Q: What does r2SCAN give for Mg2Cu6Al5 [Pm-3]?
A: The electric field gradient Vzz at Mg is -1.49 ×10²¹ V/m², the η of the EFG at Mg is 0.25, the absolute value of eQV_zz/h at the magnesium nucleus is 7.17 MHz and the highest nuclear quadrupole resonance frequency of magnesium is 2.13 MHz.

Task: estimate the r2SCAN result for NbScMg2O6 [R3].
Answer: electric field gradient Vzz at Sc 2.18 ×10²¹ V/m², η of the EFG at Sc 0.00, absolute value of eQV_zz/h at the scandium nucleus 11.6 MHz, highest nuclear quadrupole resonance frequency of scandium 2.49 MHz, electric field gradient Vzz at Nb 4.01 ×10²¹ V/m² and η of the EFG at Nb 0.00

Q: What does r2SCAN give for Cu2Mg2CaSi2 [R-3m]?
A: The electric field gradient Vzz at Si is 1.56 ×10²¹ V/m² and the η of the EFG at Si is 0.00.

Q: What does r2SCAN+rVV10 give for Rb3Tl2PaSe6 [C2/m]?
A: The electric field gradient Vzz at Tl is -2.91 ×10²¹ V/m² and the η of the EFG at Tl is 0.12.

Q: What does r2SCAN give for NiCoScSi2 [I-4m2]?
A: The electric field gradient Vzz at Sc is -0.41 ×10²¹ V/m², the η of the EFG at Sc is 0.00, the absolute value of eQV_zz/h at the scandium nucleus is 2.16 MHz, the highest nuclear quadrupole resonance frequency of scandium is 0.463 MHz, the electric field gradient Vzz at Co is -1.58 ×10²¹ V/m² and the η of the EFG at Co is 0.00.

Task: estimate the r2SCAN result for Sn4PdRh3La2 [P-4m2].
Answer: electric field gradient Vzz at La 4.39 ×10²¹ V/m², η of the EFG at La 0.36, absolute value of eQV_zz/h at the lanthanum nucleus 21.8 MHz, highest nuclear quadrupole resonance frequency of lanthanum 4.62 MHz, electric field gradient Vzz at Pd 5.48 ×10²¹ V/m² and η of the EFG at Pd 0.00

Task: estimate the r2SCAN result for W3V3Si2 [R32].
Answer: electric field gradient Vzz at V -1.34 ×10²¹ V/m², η of the EFG at V 0.05, absolute value of eQV_zz/h at the vanadium nucleus 1.69 MHz, highest nuclear quadrupole resonance frequency of vanadium 0.361 MHz, electric field gradient Vzz at W 13.7 ×10²¹ V/m² and η of the EFG at W 0.06

Q: What does r2SCAN+rVV10 give for Fe2VTe3 [P21/m]?
A: The electric field gradient Vzz at V is 2.11 ×10²¹ V/m², the η of the EFG at V is 0.26, the absolute value of eQV_zz/h at the vanadium nucleus is 2.66 MHz and the highest nuclear quadrupole resonance frequency of vanadium is 0.566 MHz.

Task: estimate the r2SCAN+rVV10 result for NaLiOsBr6 [P-31c].
Answer: electric field gradient Vzz at Na -0.22 ×10²¹ V/m², η of the EFG at Na 0.47, absolute value of eQV_zz/h at the sodium nucleus 0.552 MHz, highest nuclear quadrupole resonance frequency of sodium 0.286 MHz and electric field gradient Vzz at Li 0.013 ×10²¹ V/m²

Q: What does r2SCAN+rVV10 give for SnLaTlBr6 [P-31c]?
A: The electric field gradient Vzz at Sn is 0.45 ×10²¹ V/m², the η of the EFG at Sn is 0.00, the electric field gradient Vzz at Br is -10.9 ×10²¹ V/m², the η of the EFG at Br is 0.91, the absolute value of eQV_zz/h at the bromine nucleus is 81.4 MHz and the highest nuclear quadrupole resonance frequency of bromine is 46.0 MHz.

Q: What does r2SCAN give for Al5Co [Pmma]?
A: The electric field gradient Vzz at Co is 1.73 ×10²¹ V/m², the η of the EFG at Co is 0.31, the absolute value of eQV_zz/h at the cobalt nucleus is 17.5 MHz and the highest nuclear quadrupole resonance frequency of cobalt is 3.72 MHz.

Q: What does r2SCAN give for Co2Sc3 [P-3m1]?
A: The electric field gradient Vzz at Co is -0.22 ×10²¹ V/m², the η of the EFG at Co is 0.00, the absolute value of eQV_zz/h at the cobalt nucleus is 2.22 MHz and the highest nuclear quadrupole resonance frequency of cobalt is 0.476 MHz.